formula; space group; theory; result
BaMgCdF6; Imma, No. 74; r2SCAN; "m_h* along c 2.4 mₑ; hole effective mass along a 8.4 mₑ; b-axis hole mass m_h,b 19 mₑ"
FeSn(BO3)2; P-1; r2SCAN+U; "principal component of the electric field gradient at the iron site 19.7 ×10²¹ V/m²; iron electric field gradient (EFG) asymmetry parameter 0.04; principal component of the electric field gradient at the tin site -2.56 ×10²¹ V/m²; tin electric field gradient (EFG) asymmetry parameter 0.29; principal component of the electric field gradient at the boron site 2.78 ×10²¹ V/m²; boron electric field gradient (EFG) asymmetry parameter 0.02"